Compound, Space group, Theory, Result
C12H15N7O2, P21/m, r2SCAN+rVV10, effective mass of holes in the b direction 2.4 mₑ; hole mass along the a-axis 12 mₑ
C6H6Br2, P3_221, r2SCAN+rVV10, mh* (ab plane) 24 mₑ; hole effective mass along c 3.1 mₑ
TlErSe2, R-3m, r2SCAN+rVV10, mh* (ab plane) 0.47 mₑ; hole effective mass along c 0.15 mₑ
V2Zn3Si4O14, C2/c, r2SCAN+U, hole effective mass along c 2.4 mₑ